Simulation summary

Mg3Sb2 (P-3m1) by r²SCAN+rVV10 → net magnetic moment per formula unit 0.00 μB
In4As3P (Pmm2, #25) by r²SCAN+rVV10 → net magnetic moment per formula unit 0.00 μB
magnesium tungsten phosphide (Mg3WP4) (Pca21, #29) by r²SCAN+rVV10 → net magnetic moment per formula unit 0.00 μB
honeycomb Na2IrO3 by revTPSS → net magnetic moment per formula unit 1.00 μB
Y3Rh5Ga2 intermetallic (R-3m, #166) by DFT-r2SCAN → net magnetic moment per formula unit 0.00 μB
HgFe intermetallic (P4/mmm, #123) by DFT-PBEsol (remark: not the ground state) → net magnetic moment per formula unit 0.00 μB
LiMgF3 (R3c) by DFT-r2SCAN → net magnetic moment per formula unit 0.00 μB
Hf2TaMoS4Se4 (C2/m) by vdW-DF (remark: not the ground state) → net magnetic moment per formula unit 2.28 μB